Calculated properties

[PET-OMAD-S (machine-learned potential)] ordered PdGe0.4Si0.6 (space group #123): cell volume per atom = 14.6 Å³/atom